Calculations on Co1 O6 Sn1 W1 [P-1, #2] with r²SCAN+U+rVV10 yield a magnetic moment per atom of 0.00 Bohr magnetons per atom.

Calculations on Eu3 N8 O6 P6 [P-3, #147] with DFT-r2SCAN yield a magnetic moment per atom of 0.91 Bohr magnetons per atom.

Calculations on copper germanate [P21/c, #14] with r²SCAN+U yield a magnetic moment per atom of 0.00 Bohr magnetons per atom.

Calculations on Na2US3 [C2/m] with DFT-HSE06 yield a magnetic moment per atom of 0.33 Bohr magnetons per atom.